Computed values

We ran MS-B86bl on KAuICl (Cm) and found that its volume of the conventional unit cell (Z = 2) is 413.3 Å³ and its volume per atom is 51.66 Å³.
We ran r2SCAN meta-GGA on CaHfN$_{2}$ (I4$_{1}$/amd) and found that its volume of the conventional unit cell (16 atoms) is 205.8 Å³.
We ran r2SCAN meta-GGA on CaIn$_{2}$ (P6$_{3}$/mmc) and found that its volume of the conventional unit cell (Z = 2) is 162.7 Å³.
When MnCoNiGa (P42/mmc) is calculated with r2SCAN meta-GGA, the volume of the conventional unit cell (Z = 2) is 94.40 Å³ and the volume per atom is 11.80 Å³.